crystal & space group & theory & result & experiment \\
\hline
rhombohedral indium fluoride (InF$_3$) & R-3c, rhombohedral & the RPA on formation and cohesion (on r2SCAN's orbitals) & cohesive energy by the RPA 3.85 eV per atom & cohesive energy 4.31 eV per atom (heats of formation) \\
RhPt3 & I4/mmm & the RPA on formation and cohesion (on r2SCAN's orbitals) & cohesive energy by the RPA 5.61 eV per atom; formation energy by the RPA -0.014 eV per atom & - \\
Bi6MoO12 & R-3 & the RPA on formation and cohesion (on r2SCAN's orbitals) & cohesive energy by the RPA 4.13 eV per atom; formation energy by the RPA -1.45 eV per atom & - \\